CoTi2 (Cmcm, no. 63) | r2SCAN | ⟨q_Bader⟩(Ti) 0.79 e | ⟨q_Bader⟩(Co) -1.57 e
RuW3 (Pm-3n, no. 223) | LDA | DOS within ~0.2 eV of E_F 1.017 states/eV per atom
Ag2SiSe3 (P2_1/c, no. 14) | r2SCAN, Reuss's bound at 300 K | r2SCAN Reuss-averaged bulk modulus at 300 K 32.9 GPa
CoMnVTi (P4mm, no. 99) | r2SCAN | mean Ti Bader volume 9.6 Å³ | mean V Bader volume 10.2 Å³ | mean Mn Bader volume 14.7 Å³ | mean Co Bader volume 15.2 Å³